Simulation summary

Crystal, Symmetry, Method, Result
SnCuY, P63/mmc, DFT (r2SCAN), interband ε2 (0.5 eV) 10; interband ε2 (0.75 eV) 24; interband ε2 (1 eV) 51; interband ε2 (1.25 eV) 26; interband ε2 (1.5 eV) 24; interband ε2 (2 eV) 14
Al3PtNb2, P63/mmc, DFT (r2SCAN), interband ε2 (3 eV) 15; interband ε2 (5 eV) 8.7
Pt2Ba4I, R-3m, r2SCAN+rVV10, interband ε2 (0.5 eV) 13; interband ε2 (0.75 eV) 16; interband ε2 (1 eV) 14; interband ε2 (1.25 eV) 17; interband ε2 (1.5 eV) 11; interband ε2 (2 eV) 3.2
BaMo3As3, P63/m, DFT (r2SCAN), interband ε2 (0.5 eV) 26; interband ε2 (0.75 eV) 10; interband ε2 (1 eV) 8.3; interband ε2 (1.25 eV) 7.3; interband ε2 (1.5 eV) 9.2; interband ε2 (2 eV) 13
Cu2PdZr, Cmcm, DFT (r2SCAN), interband ε2 (3 eV) 17; interband ε2 (5 eV) 10
AlCuSrBa, R3m, r2SCAN+rVV10, interband ε2 (3 eV) 2.8; interband ε2 (5 eV) 2.6
Al4RhEuSi2, P4/mmm, DFT (r2SCAN), interband ε2 (3 eV) 16; interband ε2 (5 eV) 9.6
AlNiPd2, I4/mmm, DFT (r2SCAN), interband ε2 (3 eV) 11; interband ε2 (5 eV) 5.5
Ga3CuY, I-4m2, DFT (r2SCAN), interband ε2 (0.5 eV) 40; interband ε2 (0.75 eV) 24; interband ε2 (1 eV) 26; interband ε2 (1.25 eV) 27; interband ε2 (1.5 eV) 28; interband ε2 (2 eV) 21
AlIr5Zr2, Pbam, DFT (r2SCAN), interband ε2 (0.5 eV) 45; interband ε2 (0.75 eV) 43; interband ε2 (1 eV) 35; interband ε2 (1.25 eV) 27; interband ε2 (1.5 eV) 26; interband ε2 (2 eV) 22
michenerite (PdBiTe), -, r2SCAN+rVV10, interband ε2 (3 eV) 16; interband ε2 (5 eV) 4.9
CuZr2As, Amm2, DFT (r2SCAN), interband ε2 (0.5 eV) 26; interband ε2 (0.75 eV) 21; interband ε2 (1 eV) 21; interband ε2 (1.25 eV) 14; interband ε2 (1.5 eV) 15; interband ε2 (2 eV) 15